We ran DFT-r2SCAN on rhombohedral Mn2Co4GaGe (space group R-3m) and found that its EFG asymmetry parameter η at the Ge site is 0.00, its magnitude of CQ(Ge) is 1.41 MHz and its Ge NQR frequency ν_NQR (highest line) is 0.234 MHz.
We ran DFT-r2SCAN on hexagonal TiFe6Ge4Si2 (space group P6/mmm) and found that its net magnetization is 0.00 μB per atom.
We ran r2SCAN+rVV10 on triclinic Tl5UTe5 (space group P-1) and found that its net magnetization is 0.00 μB per atom.
We ran DFT-r2SCAN on tetragonal Ti2FeCoPt2Al2 (space group P-4m2) and found that its platinum 5d occupation number per atom is 8.9, its platinum 5d band centre (filled states only, Fermi level at zero) is -4.82 eV, its aluminum 3p occupation number per atom is 2.6 and its aluminum 3p band centre (filled states only, Fermi level at zero) is -3.95 eV.
We ran r2SCAN with spin–orbit coupling on conduction electrons in orthorhombic MgAuO2 (space group Cmmm) (remark: The undoped crystal's own electrons and holes change the coefficient by 10 μV/K or more up to 10²¹ per cm³ at 300 K, up to 10²¹ at 600 K and up to 10²¹ at 900 K, and the second set's often at heavier doping and lower temperature too. Those values, of which some even have their sign reversed, hang on the overlap, and on giving electrons and holes the same relaxation time. r2SCAN can close a real gap. HSE06 gives these bands a gap of 0.37 eV) and found that its thermopower at 900 K for a doping level of 1e+18 cm⁻³ is 27 uV/K, its thermopower at 900 K for a doping level of 1e+19 cm⁻³ is 27 uV/K, its thermopower at 900 K for a doping level of 1e+20 cm⁻³ is 22 uV/K and its thermopower at 900 K for a doping level of 1e+21 cm⁻³ is -16 uV/K.
We ran rVV10 on 3R-TaS2 (uniaxially strained by -2% along [0001]) and found that its lowest ω_opt(Γ) (< 0 if imaginary) is 217.0 cm⁻¹.
When rhombohedral In3Al4P7 (space group R3m) (uniaxially strained by +1.2% along [1-100]) is calculated with DFT-r2SCAN (remark: without LO-TO splitting), the highest Γ-point phonon frequency is 469 cm⁻¹.
We ran DFT-r2SCAN on a-Ni75Cu17Si8 (at.%) (remark: a learned potential made the glass) and found that its density is 8.659 g/cm3, its average coordination number Z is 12.225, its average bond length is 2.482 Å and its formation energy relative to the pure elements is 0.017 eV per atom.
We ran r2SCAN+rVV10 on tetragonal Sr4GeSe5 (space group I4) and found that its energy above the convex hull is 57 meV/atom, its cohesive energy Ec is 4.44 eV per atom and its density is 4.64 g/cm3.
We ran DFT-r2SCAN on tetragonal La2Ga3Al5 (space group P-4m2) and found that its stiffness matrix element C11 is 97.4 GPa, its stiffness matrix element C12 is 55.5 GPa, its stiffness matrix element C13 is 62.3 GPa, its stiffness matrix element C33 is 112 GPa, its stiffness matrix element C44 is 31.8 GPa and its stiffness matrix element C66 is 45.9 GPa.
When monoclinic Ba6AgI5 (space group C2/m) is calculated with r2SCAN+rVV10, the D(EF) with spin-orbit interaction is 0.52 per eV per atom.
We ran DFT-r2SCAN on tetragonal Mg3Ga2 (space group P4/mbm) (remark: metallic, and in good metals electrons carry most of the heat) and found that its Pugh's ratio B/G is 2.19, its speed of longitudinal sound waves is 4.85 km/s, its transverse wave speed cT is 2.58 km/s, its vm is 2.89 km/s, its characteristic Debye temperature Θ is 318 K and its minimum lattice thermal conductivity κ_min is 0.76 W m-1 K-1.
We ran DFT-HSE06 on a (10-10)-oriented surface of trigonal Y2ZrN3 (space group P-3m1) (d_slab = 11.6 Å) and found that its calculated energy band gap is 0.00 eV.
We ran HSE06@PBE on monoclinic MgCd4SeTe4 (space group Cm) and found that its calculated largest energy gap near the Fermi level is 1.644 eV and its calculated E_LUMO − E_HOMO is 1.644 eV.
When orthorhombic AgSn2Te3 (space group Immm) is calculated with v2-sregTM, the density of states within about 0.2 eV of the Fermi energy is 0.395 states/eV per atom.
When monoclinic AgCr3O8 (space group C2/m) is calculated with r2SCAN+U, the rms atomic displacement of silver per Cartesian direction at 298 K is 0.117 Å, the rms atomic displacement of chromium per Cartesian direction at 298 K is 0.080 Å and the rms atomic displacement of oxygen per Cartesian direction at 298 K is 0.110 Å.